{"compound": "SnIn2CuO6", "space_group": "#187", "method": "revPBE", "remark": "another spin order may be lower", "magnetic moment [μB per formula unit]": 0.92}
{"compound": "In32GeBi30Te", "space_group": "#25", "method": "r2SCAN+rVV10", "magnetic moment [μB per formula unit]": 0.00}
{"compound": "AlRuMnTi", "space_group": "#216", "method": "MS-B86bl", "remark": "other calculations of this phase find no net moment", "magnetic moment [μB per formula unit]": 1.98}
{"compound": "GaCuCa", "space_group": "#62", "method": "r2SCAN+rVV10", "magnetic moment [μB per formula unit]": 0.00}